Computed values

Formula & Symmetry & Functional & Result \\
\hline
Pb$_{2}$SrIrO$_{6}$ & #225 & PBEsol & volume of the unit cell (40 atoms) 594.6 Å³ \\
Fe$_{4}$CoPt$_{3}$ & #139 & r2SCAN & volume of the unit cell (Z = 2) 214.1 Å³ \\